{"formula": "Hf3W2NiCu3", "sg": "I4mm", "xc": "DFT (r2SCAN)", "root-mean-square Fermi velocity [10⁵ m/s]": 4.62}
{"formula": "ZrSi2", "sg": "Fddd", "xc": "DFT (r2SCAN)", "root-mean-square Fermi velocity [10⁵ m/s]": 7.93, "plasma frequency along a [eV]": 5.56, "plasma frequency along b [eV]": 5.87, "plasma frequency along c [eV]": 5.29}
{"formula": "Au6Y2Lu", "sg": "I4/mmm, #139", "xc": "DFT (r2SCAN)", "root-mean-square Fermi velocity [10⁵ m/s]": 7.25, "plasma frequency along a [eV]": 4.70, "plasma frequency along b [eV]": 4.70, "plasma frequency along c [eV]": 4.84}